Formula, Space group, experiment, Theory, Cv (T = 50 K) [J/(mol K)], Cv (T = 100 K) [J/(mol K)], Cv (T = 200 K) [J/(mol K)], Cv (T = 298 K) [J/(mol K)], Cv (T = 600 K) [J/(mol K)], Cv (T = 1000 K) [J/(mol K)]
Rb2PbCl6, #225, -, r²SCAN+rVV10, 112.5, 169.2, 205.2, 215.1, 222.3, 223.2
CaAg2ZnF8, P-1, -, r²SCAN, 68, 149, 233, 264, 289, 295
CaCuTeF, P4/nmm, -, r²SCAN, 34.8, 66.4, 88.4, 94.4, 98.4, 99.2
Ba2ZnBiP, #11, -, r²SCAN+rVV10, 65.5, 97.5, 115.5, 120.0, 123.5, 124.5
Ca2RhNbO6, #14, -, r²SCAN, 21, 75, 155, 194, 232, 243
sodalite-type Sr4Al6O12S, -, -, r²SCAN, 87, 191, 329, 412, 518, 552
δ-AlO(OH), #31, Al2O3(H2O) (α): heat capacity 105.5 J/(mol K) (298 K), r²SCAN, 1.2, 8.8, 33.6, 50.8, 75.2, 87.2
Mg2Sn3O8, #186, -, r²SCAN, 27, 82, 183, 242, 299, 315